Simulation summary

Task: estimate the r2SCAN+rVV10 result for fcc Al(111) on a rhombohedral InGaZnO4(11-20) substrate (remark: this method failed a lab check: work of separation).
Answer: work of separation 1.71 J/m²